First-principles data

crystal; symmetry; method; remark; result
Nb3B2; P4/mbm, #127; DFT (r2SCAN); -; total magnetic moment 0.00 μB/formula unit
U2O2Cl5; Cmmm, #65; rMS-RPBEl; other calculations of this phase find no net moment; net magnetic moment 3.00 μB/formula unit
lithium ozonide; Imm2, #44; DFT (r2SCAN); -; magnetic moment per formula unit 0.00 μB
Hf2Zr2Co2In5; P2/m; DFT (r2SCAN); -; net magnetic moment per formula unit 0.00 μB
Mn5W; C2/m, #12; DFT (r2SCAN); "doubtful: the cells may be in different spin or electronic states, so their differences needn't come from the stated change; another spin order may be lower"; total magnetic moment per formula unit 5.79 μB
YCo4Sn; Cmmm, #65; r²SCAN+rVV10; another spin order may be lower; magnetic moment 6.91 μB per formula unit
Cs2InCrI3Cl3; Fmm2, #42; hybrid DFT (HSE06); another spin order may be lower; net magnetic moment 3.0 μB/formula unit
Mn2Pd9Te; P4/mmm, #123; DFT (r2SCAN); -; net moment 10.3 μB per formula unit
Bi2Cu2Se5; P-3m1; HSE06+D3; -; net magnetic moment per formula unit 0.00 μB
VPtSSe3; P3m1; DFT (LDA); another spin order may be lower; net magnetic moment 1.05 μB per formula unit
KNa4Au; I4/mcm; DFT (r2SCAN); -; net moment 0.00 μB/formula unit
RbFeF3; Pm-3m, #221; optB86b-vdW; not the ground state; magnetic moment 0.00 μB/formula unit
SnMn2F6; P-31m, #162; HLE17; other calculations of this phase find no net moment; net magnetic moment per formula unit 10.00 μB
MnCoNi2; C2/m, #12; DFT-PBEsol; another spin order may be lower; net moment per formula unit 5.18 μB
HgP2; P63/mmc; optB86b-vdW; -; magnetic moment 0.00 μB per formula unit
CuGa5Te8; P-42m, #111; r²SCAN+rVV10; -; total spin moment 0.00 μB per formula unit
BaCo2(PO4)2; P-3, #147; r²SCAN+U; -; magnetic moment 0.00 μB per formula unit
Hf2TcIr; Fm-3m, #225; DFT (r2SCAN); -; total magnetic moment per formula unit 0.00 μB
Ti2AlC MAX phase; P63/mmc; BEEF-vdW; -; magnetic moment per formula unit 0.00 μB
Cs2LiAlAs2; Ibam; HSE06+D3; -; total magnetic moment 0.00 μB/formula unit
MnCuPt8Pd6; Cmmm, #65; DFT (r2SCAN); another spin order may be lower; total spin moment per formula unit 5.76 μB
Ba2AlH7; C2/c, #15; DFT (r2SCAN); -; magnetic moment per formula unit 0.00 μB
LaAg2Cd8Tl; R-3m, #166; DFT (r2SCAN); -; net moment 0.00 μB/formula unit
LiAgPuF6; P-31c, #163; r²SCAN+U; -; magnetic moment 4.00 μB/formula unit